Simulation summary

1. Li3BO3 (space group P21/c): HSE06 conventional cell volume (28 atoms) 241.4 Å³
2. ZnMgO2 (space group #12): SevenNet-0 (machine-learned potential) unit cell volume 158.4 Å³, number of atoms in the cell 16
3. fluorite protactinium dioxide: PBE unit cell volume (12 atoms) 162.2 Å³
4. Al6NP4As (space group #156): optB86b-vdW unit cell volume 231.6 Å³, number of atoms in the cell 12, volume per atom 19.30 Å³
5. Hg3BeTe4 (space group #121): SevenNet-0 (machine-learned potential) cell volume 520.6 Å³, number of formula units Z 2, volume per atom 32.53 Å³
6. SnMg2Cs4Si (space group #38): PET-OMat-S (machine-learned potential) unit cell volume (16 atoms) 733.6 Å³
7. NiCo2Si2 (space group Pmma): PET-OMat-S (machine-learned potential) unit cell volume 116.0 Å³, number of formula units Z 2
8. magnesium nitride (space group #224): r²SCAN unit cell volume 125.4 Å³, number of formula units Z 2, volume per atom 12.54 Å³
9. SrRhZn (space group P-6m2): AM05 cell volume V (Z = 1) 67.63 Å³
10. In6Mg6Ca (space group #71): r²SCAN volume of the unit cell 626.6 Å³, number of atoms in the cell 26
11. AuAg5Fr2S4 (space group #12): r²SCAN volume of the unit cell 771.3 Å³, number of atoms in the cell 24
12. AlIrO4 (space group #109): SevenNet-l3i5 (machine-learned potential) volume of the unit cell 242.7 Å³, number of formula units Z 4, volume per atom 10.11 Å³
13. GaIn3Sb4 (space group #215): LDA cell volume 257.6 Å³, number of formula units Z 1
14. V2Pd3 (space group Cmcm): r²SCAN volume of the conventional unit cell (Z = 4) 282.6 Å³, volume per atom 14.13 Å³
15. Al2Ru3Mo (space group #65): OFR2 cell volume V 328.0 Å³, number of atoms in the cell 24
16. ZnRh4Zr2Y (space group #166): PET-MAD-S 1.6 (machine-learned potential) unit cell volume (hexagonal axes, Z = 3) 409.7 Å³
17. PbSnGe2 (space group #25): PBE cell volume (4 atoms) 127.4 Å³
18. Ru (space group Fm-3m): PBEsol conventional cell volume (4 atoms) 53.52 Å³
19. WSi3O8 (space group #21): SOGGA11 conventional cell volume 231.4 Å³, number of atoms in the cell 24
20. CdZnHg6Te8 (space group #1): PET-MAD-S 1.6+D3(BJ) (machine-learned potential) cell volume 541.7 Å³, number of atoms in the cell 16
21. GaAl4Sb5 (space group I-4m2): PBEsol volume of the conventional unit cell 581.4 Å³, number of formula units Z 2, volume per atom 29.07 Å³
22. MoTaS2Se2 (space group #187): LDA conventional cell volume (6 atoms) 113.1 Å³, volume per atom 18.85 Å³
23. HfNa2Rb2S4 (space group #21): PBEsol unit cell volume 576.5 Å³, number of formula units Z 2
24. HgLi4As2Se8 (space group #81): r²SCAN unit-cell volume (Z = 1) 374.2 Å³